{"formula": "Sr₂Mg₀.₂₅Ca₀.₇₅WO₆", "sg": "I4/m", "case": "random substitutional alloy", "xc": "DFT-HSE06", "remark": "The cell didn't keep the structure that is given, since the atoms of one kind of site moved 0.35 Å together, so its values are those of a distorted form", "theoretical band gap including spin-orbit coupling [eV]": 4.58, "theoretical minimum direct energy gap [eV]": 4.63}
{"formula": "La₃P₂S", "sg": "Immm", "xc": "DFT-r2SCAN", "unit cell dimension a [Å]": 4.251, "lattice constant b [Å]": 6.005, "c-axis lattice parameter [Å]": 12.75, "calculated density [g/cc]": 5.211, "average nearest-neighbor distance [Å]": 2.988}